DFT results

With r²SCAN+rVV10, we obtain for C₄H₁₄N₂O₁₆Se₆Zn₂ [P1̄, no. 2] an energy above hull (E_hull) of 312 meV per atom, a crystal binding energy relative to isolated atoms of 3.86 eV/atom and a theoretical density of 3.43 g/cm3.

With r²SCAN+U, we obtain for ScNiZnO₄ [C2/c, no. 15] an energy above hull (E_hull) of 55 meV per atom and a theoretical density of 5.09 g/cm3.

With r²SCAN+rVV10, we obtain for CePb₂NaS₄ [P2/m, no. 10] an energy above hull (E_hull) of 29 meV per atom, a crystal binding energy relative to isolated atoms of 4.34 eV/atom, a theoretical density of 5.80 g/cm3 and a ΔH_f (incl. SOC) of -1.261 eV/atom.

In experiments on Li2EuGeS4 (I-42m), the density is 3.694 g/cm³ (tetragonal, 173 K, calculated from X-ray cell). With r²SCAN, we obtain for Li2EuGeS4 [I-42m] an energy above hull (E_hull) of 0.0 meV per atom, a crystal binding energy relative to isolated atoms of 4.04 eV/atom and a theoretical density of 3.70 g/cm3.

With r²SCAN, we obtain for CuEu₂Ge₄O₁₂ [P1̄, no. 2] an energy above hull (E_hull) of 34 meV per atom, a crystal binding energy relative to isolated atoms of 5.12 eV/atom and a theoretical density of 5.47 g/cm3.

With r²SCAN+U, we obtain for Na3In3CrO8 [R-3m] an energy above hull (E_hull) of 82 meV per atom and a theoretical density of 5.20 g/cm3.

Calculations on GaCsH₄ [Pnma, no. 62] with r²SCAN yield an energy above hull (E_hull) of 0.0 meV per atom, a crystal binding energy relative to isolated atoms of 2.42 eV/atom and a theoretical density of 2.96 g/cm3.

With r²SCAN, we obtain for BiCm3Sn4O14 [R-3m] an energy above hull (E_hull) of 3 meV per atom, a crystal binding energy relative to isolated atoms of 5.45 eV/atom, a theoretical density of 9.22 g/cm3, a net magnetisation of 7 μB per formula unit and a ΔH_f (incl. SOC) of -2.395 eV/atom.

Calculations on Cu₂Ca₄BaN₄ [P4/ncc, no. 130] with r²SCAN yield an energy above hull (E_hull) of 0.0 meV per atom, a crystal binding energy relative to isolated atoms of 4.16 eV/atom and a theoretical density of 3.80 g/cm3.

With r²SCAN, we obtain for CoLi₈N₃ [C2/m, no. 12] an energy above hull (E_hull) of 0.0 meV per atom, a crystal binding energy relative to isolated atoms of 3.08 eV/atom and a theoretical density of 2.02 g/cm3.

With r²SCAN, we obtain for WZrMgO₆ [P4₂nm, no. 102] an energy above hull (E_hull) of 73 meV per atom, a crystal binding energy relative to isolated atoms of 6.55 eV/atom, a theoretical density of 6.28 g/cm3 and a ΔH_f (incl. SOC) of -2.938 eV/atom.

With r²SCAN+rVV10, we obtain for C8H20Cl3NPd [Immm] an energy above hull (E_hull) of 73 meV per atom, a crystal binding energy relative to isolated atoms of 3.96 eV/atom and a theoretical density of 1.69 g/cm3.